Computed values

Task: estimate the r2SCAN+rVV10 result for monoclinic Pd2MnTe6 (space group #12).
Answer: quadrupole coupling size (Pd) 23.6 MHz and highest NQR line (Pd) 6.33 MHz

Q: What does r2SCAN give for L12 PdNi3?
A: The formation energy is 0.0 eV per atom.

Task: estimate the HSE06 result for tetragonal In2SbP (110) (space group #122) (top layer In, then SbP, from the bulk band edges).
Answer: surface electron affinity 4.3 eV

Task: estimate the r2SCAN result for rhombohedral Mg2SbN (space group #166).
Answer: mean Bader basin volume (Mg) 5.6 Å³, mean Bader basin volume (Sb) 34.8 Å³ and mean Bader basin volume (N) 20.7 Å³

Task: estimate the r2SCAN+U result for trigonal Ni2ZnRb3F9 (space group #164).
Answer: hole mass (in the ab plane) 20 m_e and hole mass (along c) 28 m_e

Task: estimate the r2SCAN+rVV10 shifted to the HSE06 gap result for monoclinic PuCu2Ra2Se5 (space group #12).
Answer: refractive index at 589 nm (nearly perpendicular to the ab plane) 2.42, refractive index at 589 nm (at 34° from a) 2.68 and refractive index at 589 nm (at 34° from b) 2.78

Q: What does r2SCAN+rVV10 give for amorphous Si81La14Al5 oxynitride with 19% N (remark: a learned potential made the glass)?
A: The density is 3.22 g/cm³.

Q: What does optPBE-vdW give for Cu2CoTi3S8 (space group R-3m)?
A: The density of states within about 0.4 eV of the Fermi level is 0.470 states/eV per atom, the spin polarisation near the Fermi level is 15.74 % and the largest spin moment on one atom is 0.357 μB.

Q: What does HSE06 + SOC give for holes in the valence band of tetragonal AlTlSe2 (space group #140)?
A: The highest power factor over relaxation time (300 K) is 8.6 ×10¹⁰ W/(m K² s), the highest power factor over relaxation time (600 K) is 18 ×10¹⁰ W/(m K² s) and the highest power factor over relaxation time (900 K) is 27 ×10¹⁰ W/(m K² s).

Task: estimate the r2SCAN result for Ti2Nb3Fe10Sn5 (space group Immm).
Answer: formation energy -0.1 eV per atom

Q: What does r2SCAN give for tetragonal SnIn4Mg4 (space group #139)?
A: The mean Bader basin volume (Mg) is 9.1 Å³, the mean Bader basin volume (In) is 34.0 Å³ and the mean Bader basin volume (Sn) is 39.6 Å³.

Q: What does HSE06 give for orthorhombic Ti2LaKO6 (space group #38)?
A: The computed smallest direct gap is 3.487 eV.

Q: What does r2SCAN give for PbZnIn2O6 (space group R3)?
A: The energy above hull is 33 meV/atom, the cohesive energy is 4.12 eV/atom, the density is 7.91 g/cm³ and the formation energy with spin-orbit coupling is -1.484 eV/atom.

Q: What does r2SCAN+D3(BJ) give for orthorhombic C8O4Se2 (space group #58) (at 1 GPa)?
A: The longest distance from C to its first shell of neighbours is 1.495 Å and the change in volume is -5.952 %.

Q: What does r2SCAN with HSE06 band edges give for O vacancy in AgTaO3 (space group R-3c) (remark: further charges may be stable)?
A: The emission width at 300 K (hole capture at charge 0) is 0.52 eV.

Task: estimate the r2SCAN + SOC result for monoclinic Na3BP2O8 (space group #15).
Answer: valence spin splitting 0.00 meV, valence spin splitting coefficient α 0.00 eV Å, conduction spin splitting 0.00 meV and conduction spin splitting coefficient α 0.00 eV Å